First-principles data

monoclinic CaFe2Cl6 (C2/m) was studied in r²SCAN+U+rVV10, where its monolayer total magnetic moment equals 8 μB per formula unit, its monolayer thickness between outermost atomic centers equals 2.82 angstrom, its layer strain upon isolation from the bulk equals 0.0 %, its basal spacing of the crystal equals 5.89 angstrom and its nearest atom-pair distance across the interlayer gap equals 3.58 angstrom. Within r²SCAN+U+rVV10, tetragonal CrV3O10 (P-4m2) is found to have a monolayer total magnetic moment of 1 μB per formula unit, a monolayer thickness between outermost atomic centers of 2.12 angstrom, a layer strain upon isolation from the bulk of -0.9 %, a basal spacing of the crystal of 4.08 angstrom and a nearest atom-pair distance across the interlayer gap of 2.50 angstrom. Within r²SCAN+rVV10, trigonal vanadium disulfide (VS2) (P-3m1) is found to have a monolayer total magnetic moment of 1 μB per formula unit, a monolayer thickness between outermost atomic centers of 2.86 angstrom, a layer strain upon isolation from the bulk of -0.3 %, a basal spacing of the crystal of 5.75 angstrom and a nearest atom-pair distance across the interlayer gap of 3.46 angstrom.